{"compound": "PdSb2 on GaAs(001)", "method": "r2SCAN", "energy per unit interface area [J/m2]": 0.94}
{"compound": "LaSi/InAlP2(001) Schottky junction", "method": "r2SCAN", "energy per unit interface area [J/m2]": -0.75}
{"compound": "Au3Cu/AlGaAs2(001) Schottky junction", "method": "r2SCAN", "energy per unit interface area [J/m2]": 0.53}
{"compound": "W/InGaP2(110) Schottky junction", "method": "r2SCAN", "energy per unit interface area [J/m2]": 1.56}
{"compound": "RhSn/3C-SiC(100) Schottky junction", "method": "r2SCAN", "energy per unit interface area [J/m2]": 1.53}
{"compound": "TiRe/AlN(000-1) Schottky junction", "method": "r2SCAN", "energy per unit interface area [J/m2]": 2.77}
{"compound": "YPd3 on In2AsP(001)", "method": "r2SCAN", "energy per unit interface area [J/m2]": 0.32}
{"compound": "V3Pd/InAlAs2(001) Schottky junction", "method": "r2SCAN", "energy per unit interface area [J/m2]": 0.78}
{"compound": "Zr2Si on 3C-SiC(001)", "method": "r2SCAN", "energy per unit interface area [J/m2]": 1.93}
{"compound": "IrSi/O-terminated diamond(110) Schottky junction", "method": "r2SCAN", "energy per unit interface area [J/m2]": 0.56}
{"compound": "Hf5Ga3/GaAs(110) Schottky junction", "method": "r2SCAN", "energy per unit interface area [J/m2]": 0.00}
{"compound": "NiB/AlGaAs2(001) Schottky junction", "method": "r2SCAN", "energy per unit interface area [J/m2]": 0.98}